Au2 In2 Sn1 (Cmcm) by r2SCAN meta-GGA => unit-cell volume 487.0 Å³, number of formula units Z 4
LaFeO3 (P4/mbm) by TM (remark: doubtful) => unit cell volume 113.8 Å³, number of formula units Z 2, volume per atom 11.38 Å³
C1 Ga1 Pr3 (Pm-3m) by SevenNet-l3i5 (machine-learned potential) => unit cell volume (Z = 1) 135.1 Å³
Sn2 Zr1 (Fddd) by r2SCAN meta-GGA => unit cell volume 547.0 Å³, number of atoms in the cell 24, volume per atom 22.79 Å³
Ga1 N2 Sc1 (P4/mmm) by r2SCAN meta-GGA => unit cell volume 42.38 Å³, number of formula units Z 1
S4 Te2 Ti3 (P-3m1) by rev-vdW-DF2 => unit-cell volume (9 atoms) 192.5 Å³
MgBe3 (Pm-3m) by DFT (PBEsol) => unit cell volume 45.00 Å³, number of atoms in the cell 4
Zn20BeS20 (P1) by r2SCAN meta-GGA => cell volume 801.6 Å³, number of formula units Z 1
Be1 Cd2 S2 Se1 (Imm2) by PET-MAD-S 1.6 (machine-learned potential) => conventional cell volume (12 atoms) 265.5 Å³
Cu2 La1 Ni1 (R3m) by WC => unit cell volume (hexagonal axes) 205.9 Å³, number of atoms in the cell 12, volume per atom 17.16 Å³
Re1 S8 Ta3 (P-6m2) by rev-vdW-DF2 => cell volume 227.6 Å³, number of formula units Z 1
C1 N2 Ni1 (R-3m) by r²SCAN+rVV10 => unit cell volume (hexagonal axes, Z = 3) 116.4 Å³